Simulation summary

[WC] orthorhombic cobalt phosphosulfide (CoPS) in Pmn2_1: energy relative to the Pca21 phase = 14.38 meV per atom